First-principles data

[PBEsol+DMFT] NbNi2 (I4/mmm): Sommerfeld coefficient γ = 4.608 mJ/(mol K²)
[r2SCAN meta-GGA] Pb3(IO3)2Cl4 (C2/c): isochoric heat capacity C_V at T = 50 K = 136 J/(mol K), isochoric heat capacity C_V at T = 100 K = 228 J/(mol K), isochoric heat capacity C_V at T = 200 K = 296 J/(mol K), isochoric heat capacity C_V at T = 298 K = 326 J/(mol K), isochoric heat capacity C_V at T = 600 K = 358 J/(mol K), isochoric heat capacity C_V at T = 1000 K = 368 J/(mol K)
[PBEsol+DMFT] Co3Pt2PdNi2 (Pmmm): Sommerfeld coefficient γ = 210.56 mJ/(mol K²)
[r²SCAN, harmonic] Ti2CN (R-3m): upper edge divided by lower edge of the lowest-frequency gap in the r2SCAN phonon spectrum (set to 1 without a gap) = 1.1, zero-point energy E_ZP from r2SCAN phonons = 78.6 meV atom⁻¹, vibrational contribution to the entropy at 298 K using the r²SCAN functional = 54.8 J/(mol K), harmonic vibrational heat capacity per unit volume at 298 K calculated with r2SCAN = 2.986 MJ/(m³·K)